Crystal & Space group & Theory & Result \\
\hline
tetragonal Rb2SCl4IBr & #107 & r2SCAN+D3(BJ)-ATM+SOC & unit-cell volume 536.2 Å³; number of formula units Z 2 \\
hexagonal KCdP & #194 & r²SCAN & volume of the unit cell 166.5 Å³; number of atoms in the cell 6 \\
TiTa6WP8 & Cmm2 & r²SCAN & conventional cell volume 495.4 Å³; number of atoms in the cell 32 \\
monoclinic Cu6SeO5 & #8 & GGA-PBEsol & cell volume V (Z = 2) 286.3 Å³; volume per atom 11.93 Å³ \\
monoclinic TiPtS2Se2 & #6 & r2SCAN+D3(BJ) & volume of the conventional unit cell 122.3 Å³; number of formula units Z 1 \\
tetragonal CaRh2GaSi & #107 & optB88-vdW & cell volume V 178.2 Å³; number of formula units Z 2; volume per atom 17.82 Å³ \\
rhombohedral TlHoSe2 & #166 & r2SCAN+rVV10 & unit cell volume (hexagonal axes, Z = 3) 337.6 Å³ \\
Ba2MnRuO6 & C2/m & r2SCAN+U & conventional cell volume 800.4 Å³; number of atoms in the cell 60 \\
rhombohedral PtS & #166 & r2SCAN+rVV10 & unit-cell volume (hexagonal axes) 211.8 Å³; number of formula units Z 6 \\
monoclinic PbMg5S2Se4 & #8 & r²SCAN & volume of the conventional unit cell (24 atoms) 641.9 Å³; volume per atom 26.75 Å³ \\
rhombohedral SnSb2Te4 & #166 & r2SCAN+rVV10 & unit cell volume (hexagonal axes) 686.2 Å³; number of atoms in the cell 21 \\
triclinic OsSi4As4 & #1 & PET-OMAD-S (machine-learned potential) & cell volume (Z = 1) 168.2 Å³; volume per atom 18.69 Å³ \\
tetragonal Ga4AlN5 & #119 & SevenNet-l3i5 (machine-learned potential) & unit cell volume 230.3 Å³; number of atoms in the cell 20 \\
BaSnOsO6 & C2 & r²SCAN & unit-cell volume 284.0 Å³; number of atoms in the cell 18; volume per atom 15.78 Å³ \\
hexagonal Y3IrAl3Ge2 & #189 & r²SCAN & unit cell volume 177.1 Å³; number of atoms in the cell 9 \\
Zr2GeSiO8 & I-4 & r²SCAN & cell volume V 244.6 Å³; number of formula units Z 2 \\
trigonal RbAu3Te2 & #164 & HSE & volume of the conventional unit cell (Z = 1) 217.6 Å³ \\
MnZnPd2 & Pmmm & GGA-PBE & unit cell volume (Z = 1) 58.87 Å³ \\
rhombohedral Hg3ZnS3Te & #160 & LDA & cell volume (hexagonal axes) 604.1 Å³; number of formula units Z 3; volume per atom 25.17 Å³ \\
orthorhombic Si3B3P3H16 & #24 & r²SCAN & conventional cell volume 4150 Å³; number of formula units Z 4 \\
orthorhombic TaNbAsP & #44 & LDA & conventional cell volume (8 atoms) 128.6 Å³ \\
rhombohedral Li2Be2Se3 & #166 & HSE06+D3 & conventional cell volume (hexagonal axes) 364.6 Å³; number of atoms in the cell 21 \\
orthorhombic Nb3V5Pt & #44 & r²SCAN & unit-cell volume 271.8 Å³; number of atoms in the cell 18 \\
monoclinic MoSiO5 & #4 & r2SCAN+rVV10 & unit cell volume 191.5 Å³; number of formula units Z 2 \\